## LiCa2NSe (P4/mmm)
PET-MAD-S 1.6+D3(BJ) (machine-learned potential) results
bulk modulus: 64 GPa

## RuPdAl2 (P4/mmm)
r2SCAN results
colour CIELAB (L*): 76
colour CIELAB (a*): 4
colour CIELAB (b*): 7
colour CIELAB (C*): 8

## Na2HPO4 (P21/c), at 300 K
r2SCAN results
frequency below which heat is carried in 100 nm grains (50%): 70 cm-1
frequency below which heat is carried in 100 nm grains (90%): 256 cm-1

## YMgNi4 (F-43m), (100) surface
r2SCAN results
surface energy: 1.8 J/m2

## MgCoO3 (R-3)
PBEsol results
volume: 9 Å³/atom

## AlN (0001)A (P6_3mc) on SiC (111)B (F-43m)
r2SCAN+rVV10 results
work of separation: 7.23 J/m²
shortest distance across: 1.89 Å
interface dipole: -0.552 eV

## SrLaFeSnO6 (Pc)
r2SCAN+U results
net moment: 0.0 μB/atom

## Pbca HfO2(010) on Fm-3m TaC(100)
r2SCAN+rVV10 results
remark: this method missed its lab check
electronic permittivity of the film along the normal: 4.88